DFT results

We ran r²SCAN on CaMgPtSn [Cmc21] and found that its field gradient Vzz (Ca) is 3.40 ×10²¹ V/m², its field gradient's asymmetry (Ca) is 0.91, its quadrupole coupling size (Ca) is 3.35 MHz, its highest NQR line (Ca) is 0.655 MHz, its field gradient Vzz (Mg) is 1.34 ×10²¹ V/m² and its field gradient's asymmetry (Mg) is 0.05.
We ran r²SCAN on Ba2Sn3Ge2 [C2/m] and found that its field gradient Vzz (Ba) is 2.14 ×10²¹ V/m², its field gradient's asymmetry (Ba) is 0.18, its quadrupole coupling size (Ba) is 12.2 MHz, its highest NQR line (Ba) is 6.14 MHz, its field gradient Vzz (Ge) is 1.81 ×10²¹ V/m² and its field gradient's asymmetry (Ge) is 0.31.
When Fe3Ni4Al [I4/mmm] is calculated with r²SCAN, the field gradient Vzz (Ni) is -1.95 ×10²¹ V/m², the field gradient's asymmetry (Ni) is 0.92, the quadrupole coupling size (Ni) is 7.65 MHz, the highest NQR line (Ni) is 4.33 MHz, the field gradient Vzz (Al) is 0.34 ×10²¹ V/m² and the field gradient's asymmetry (Al) is 0.00.
When MoO(OH) [P2$_1$/m] is calculated with r2SCAN+U+rVV10, the field gradient Vzz (Mo) is 4.28 ×10²¹ V/m², the field gradient's asymmetry (Mo) is 0.41, the quadrupole coupling size (Mo) is 2.27 MHz, the highest NQR line (Mo) is 0.662 MHz, the field gradient Vzz (H) is 1.65 ×10²¹ V/m² and the field gradient's asymmetry (H) is 0.01.